formula	space group	system	functional	result	observed
Ni3Tl	I4/mmm, tetragonal	-	r2SCAN+rVV10	volumetric mass density 10.61 g/cm3; ΔE vs. competing phases 178 meV atom⁻¹; atomization energy per atom 4.09 eV atom⁻¹; electronic density of states at the Fermi level N(EF) 0.74 per eV per atom	-
RbFe2F6	Imma, orthorhombic	-	DFT-r2SCAN	volumetric mass density 3.68 g/cm3; atomization energy per atom 4.40 eV atom⁻¹; electronic density of states at the Fermi level N(EF) 0.70 per eV per atom	-
AcBiTe	I4/mmm	-	DFT-r2SCAN	volumetric mass density 8.73 g/cm3; ΔE vs. competing phases 13 meV atom⁻¹; atomization energy per atom 4.12 eV atom⁻¹; electronic density of states at the Fermi level N(EF) 0.07 per eV per atom	-
SrGe	Cmcm, orthorhombic	-	DFT-r2SCAN	volumetric mass density 4.62 g/cm3; atomization energy per atom 3.54 eV atom⁻¹; electronic density of states at the Fermi level N(EF) 0.368 per eV per atom	-
Tl3OI	Pnma	-	r2SCAN+rVV10	volumetric mass density 8.01 g/cm3; ΔE vs. competing phases 206 meV atom⁻¹; atomization energy per atom 2.77 eV atom⁻¹	-
LiRhGeO4	Imma	-	DFT-r2SCAN	volumetric mass density 5.63 g/cm3; ΔE vs. competing phases -59 meV atom⁻¹; atomization energy per atom 4.86 eV atom⁻¹	LiRhGeO4 (spinel): density 5.55 g/cm³ (X-ray density)
Th3Ni3Sb4	I-43d, cubic	-	DFT-PBE	volumetric mass density 10.08 g/cm3; ΔE vs. competing phases -179 meV atom⁻¹; atomization energy per atom 5.31 eV atom⁻¹	-
Al	Fmmm, orthorhombic	-	DFT-PBEsol	volumetric mass density 2.456 g/cm3; mean nearest-neighbor separation 2.676 Å; unit cell dimension a 3.925 Å; lattice parameter b 3.954 Å; c-axis lattice parameter 9.403 Å; average Al-site bond length (7 nearest neighbors) 2.780 Å	Al (fcc, Fm-3m): density 2.7 g/cm³
Hg4Se3S	P-43m, cubic	-	DFT-PBEsol	volumetric mass density 7.910 g/cm3; mean nearest-neighbor separation 2.600 Å; unit cell dimension a 6.081 Å; average nearest-neighbor distance around S (CN = 4) 2.567 Å; average nearest-neighbor distance around Se (CN = 4) 2.656 Å	-
NbB2	R-3m, rhombohedral	-	DFT-r2SCAN	volumetric mass density 6.56 g/cm3; ΔE vs. competing phases 32 meV atom⁻¹; atomization energy per atom 6.99 eV atom⁻¹; electronic density of states at the Fermi level N(EF) 0.22 per eV per atom	NbB2 (hexagonal, P6/mmm): density 6.97 g/cm³, cohesive energy 7.05 eV per atom (atomization energy from thermochemical data at 298 K)
K7CuF9	P4/mmm, tetragonal	-	DFT-r2SCAN	volumetric mass density 2.87 g/cm3; ΔE vs. competing phases 19 meV atom⁻¹; atomization energy per atom 3.80 eV atom⁻¹	-
Pt3TlInSe2	R-3m, rhombohedral	-	DFT-PBE	volumetric mass density 10.51 g/cm3; ΔE vs. competing phases 145 meV atom⁻¹; atomization energy per atom 4.03 eV atom⁻¹; electronic density of states at the Fermi level N(EF) 0.47 per eV per atom	-
LiMg2Sn	Fm-3m, cubic	-	DFT-r2SCAN	volumetric mass density 3.39 g/cm3; ΔE vs. competing phases 143 meV atom⁻¹; atomization energy per atom 2.22 eV atom⁻¹; electronic density of states at the Fermi level N(EF) 0.47 per eV per atom	-
TiRuO4	I41md	-	r2SCAN+rVV10	volumetric mass density 5.63 g/cm3; atomization energy per atom 6.10 eV atom⁻¹; electronic density of states at the Fermi level N(EF) 0.09 per eV per atom	-
NaPt2PbSb	P4/nmm, tetragonal	-	DFT-r2SCAN	volumetric mass density 10.42 g/cm3; atomization energy per atom 3.93 eV atom⁻¹; electronic density of states at the Fermi level N(EF) 0.46 per eV per atom	-
Sr3SnS4	Pm-3m	-	r2SCAN+rVV10	volumetric mass density 3.99 g/cm3; ΔE vs. competing phases 25 meV atom⁻¹; atomization energy per atom 4.68 eV atom⁻¹	-
Hg7Mn3F20	R-3m, rhombohedral	-	r2SCAN+U	volumetric mass density 8.01 g/cm3; ΔE vs. competing phases 25 meV atom⁻¹; electronic density of states at the Fermi level N(EF) 0.04 per eV per atom	-
Sc2MgRe	P4/mmm, tetragonal	-	DFT-r2SCAN	volumetric mass density 6.04 g/cm3; ΔE vs. competing phases 70 meV atom⁻¹; atomization energy per atom 4.42 eV atom⁻¹; electronic density of states at the Fermi level N(EF) 0.87 per eV per atom	-
YRhZn	Pnma	-	r2SCAN+rVV10	volumetric mass density 7.71 g/cm3; atomization energy per atom 4.69 eV atom⁻¹; electronic density of states at the Fermi level N(EF) 0.47 per eV per atom	-
ZnTa2N3	Cm, monoclinic	-	DFT-r2SCAN	volumetric mass density 12.46 g/cm3; ΔE vs. competing phases 143 meV atom⁻¹; atomization energy per atom 6.22 eV atom⁻¹; electronic density of states at the Fermi level N(EF) 0.01 per eV per atom	-
Fe2P-type Mn2P	P-62m	-	DFT-r2SCAN	volumetric mass density 6.27 g/cm3; ΔE vs. competing phases 13 meV atom⁻¹; atomization energy per atom 3.82 eV atom⁻¹; electronic density of states at the Fermi level N(EF) 0.48 per eV per atom	density 6.33 g/cm³
SrTcO3	I4/mcm	-	DFT-r2SCAN	volumetric mass density 6.27 g/cm3; ΔE vs. competing phases -60 meV atom⁻¹; atomization energy per atom 5.74 eV atom⁻¹	-
La2NiFeO6	R-3	-	r2SCAN+U	volumetric mass density 6.88 g/cm3; ΔE vs. competing phases 8 meV atom⁻¹; electronic density of states at the Fermi level N(EF) 0.12 per eV per atom	-
Hf2TiC3	P-3m1, trigonal	-	DFT-PBEsol	volumetric mass density 10.64 g/cm3; mean nearest-neighbor separation 2.243 Å; unit cell dimension a 3.194 Å; c-axis lattice parameter 7.788 Å; average Hf-site bond length (6 nearest neighbors) 2.280 Å	-
Cs2HgS2	I4/mmm	-	DFT-PBE	volumetric mass density 3.94 g/cm3; ΔE vs. competing phases -113 meV atom⁻¹; atomization energy per atom 2.45 eV atom⁻¹	-
Gd4C2NF	R3m	-	DFT-r2SCAN	volumetric mass density 8.13 g/cm3; atomization energy per atom 6.00 eV atom⁻¹; electronic density of states at the Fermi level N(EF) 0.039 per eV per atom	-
ThMnNi4	Cmmm, orthorhombic	-	DFT-r2SCAN	volumetric mass density 9.99 g/cm3; ΔE vs. competing phases -16 meV atom⁻¹; atomization energy per atom 5.00 eV atom⁻¹; electronic density of states at the Fermi level N(EF) 0.48 per eV per atom	-
CsLaO2	R-3m	-	DFT-r2SCAN	volumetric mass density 5.94 g/cm3; ΔE vs. competing phases -70 meV atom⁻¹; atomization energy per atom 5.37 eV atom⁻¹	-
YRuCuP2	P4/nmm	no spin	DFT-r2SCAN	volumetric mass density 6.76 g/cm3; atomization energy per atom 5.15 eV atom⁻¹; electronic density of states at the Fermi level N(EF) 0.21 per eV per atom	-
Li5Ti3O8	P2/m, monoclinic	-	r2SCAN+U	volumetric mass density 3.56 g/cm3; ΔE vs. competing phases 6 meV atom⁻¹	-
ZnZr(BO3)2	R-3, rhombohedral	-	DFT-r2SCAN	volumetric mass density 4.59 g/cm3; ΔE vs. competing phases 48 meV atom⁻¹; atomization energy per atom 6.38 eV atom⁻¹	-
WSeBr4	Cc, monoclinic	-	DFT-r2SCAN	volumetric mass density 4.76 g/cm3; ΔE vs. competing phases -3 meV atom⁻¹; atomization energy per atom 3.18 eV atom⁻¹	-